Simulation summary

Within DFT-PBEsol, MnMo4 (R-3m) (remark: not the ground state) is found to have a unit-cell volume (hexagonal axes, 15 atoms) of 217.0 Å³. Y2La4Si3Se3 (C2/m, no. 12) was studied in DFT-HSE06, where its cell volume equals 673.5 Å³ and its number of formula units Z equals 2. Within PBE+D3(BJ), trigonal tellurium (P3121, no. 152) is found to have a cell volume (3 atoms) of 96.16 Å³ and a volume per atom of 32.05 Å³. Within PET-OMat-S (machine-learned potential), La2RuFeSi4 (Amm2) is found to have a cell volume of 298.5 Å³ and a number of formula units Z of 2. intermetallic MoZn3 (P63/mmc, no. 194) was studied in CHGNet 0.3.0 (machine-learned potential), where its cell volume V (Z = 2) equals 116.7 Å³. Within DFT-r2SCAN, intermetallic La4Ga3Al (Pmm2, no. 25) is found to have a unit cell volume (8 atoms) of 227.5 Å³. GaGe3N5 (P63/mmc, no. 194) was studied in DFT-r2SCAN, where its unit cell volume equals 229.0 Å³ and its number of formula units Z equals 2. Within r²SCAN+rVV10, NaMnF4 (P21/c) is found to have a conventional cell volume of 143.5 Å³ and a number of formula units Z of 2. Sr2MgB2O6 (C2/m) was studied in DFT-PBEsol, where its cell volume equals 246.2 Å³, its number of atoms in the cell equals 22 and its volume per atom equals 11.19 Å³. Ba3Mg2Zr3Sb10 (Amm2) was studied in DFT-PBE, where its volume of the conventional unit cell (Z = 2) equals 1025 Å³ and its volume per atom equals 28.46 Å³. PdHg2Zn (Pmm2) was studied in DFT-PBEsol, where its cell volume (Z = 1) equals 69.94 Å³. intermetallic TaWMo (Fmm2, no. 42) was studied in PET-OMat-S (machine-learned potential), where its unit cell volume (Z = 4) equals 199.7 Å³. carbon dioxide (CO2) (Fd-3m, no. 227) was studied in SevenNet-l3i5 (machine-learned potential), where its unit cell volume equals 265.7 Å³, its number of formula units Z equals 8 and its volume per atom equals 11.07 Å³. Ti3VCN3 (P4mm) was studied in DFT-PBEsol, where its unit-cell volume (8 atoms) equals 73.70 Å³ and its volume per atom equals 9.213 Å³. intermetallic ScMn7Fe5 (Cm, no. 8) was studied in DFT-r2SCAN, where its cell volume V (Z = 2) equals 359.6 Å³ and its volume per atom equals 13.83 Å³. titanium palladium silicide (TiPd5Si) (P4/mmm, no. 123) was studied in DFT-r2SCAN, where its volume of the conventional unit cell (7 atoms) equals 104.5 Å³. barium hafnium zirconium oxide (Ba2HfZrO6) (P4/mmm, no. 123) was studied in SevenNet-l3i5 (machine-learned potential), where its conventional cell volume equals 151.3 Å³ and its number of formula units Z equals 1. Within r²SCAN+rVV10, GaNaSeS (Fmmm, no. 69) is found to have a cell volume V of 679.0 Å³ and a number of formula units Z of 8. Within BEEF-vdW, Ti4C2PSe (P-6m2, no. 187) is found to have a unit cell volume of 104.7 Å³, a number of atoms in the cell of 8 and a volume per atom of 13.09 Å³. Within optB88-vdW, europium (Eu) (Im-3m, no. 229) is found to have a cell volume V (2 atoms) of 78.48 Å³ and a volume per atom of 39.24 Å³. Within DFT-r2SCAN, barium terbium iridium oxide (Ba3Tb2IrO9) (P-3m1, no. 164) is found to have a cell volume V (15 atoms) of 233.7 Å³. Ti6Ge2Ta (P-62m, no. 189) was studied in r²SCAN-L, where its unit-cell volume equals 154.1 Å³, its number of formula units Z equals 1 and its volume per atom equals 17.12 Å³. zinc carbide (Zn2C) (Pn-3m, no. 224) was studied in DFT-r2SCAN, where its volume of the conventional unit cell equals 88.14 Å³, its number of formula units Z equals 2 and its volume per atom equals 14.69 Å³. ScSbSe2Te (R3m, no. 160) was studied in PBE+D3(BJ), where its unit-cell volume (hexagonal axes, 15 atoms) equals 392.2 Å³ and its volume per atom equals 26.14 Å³.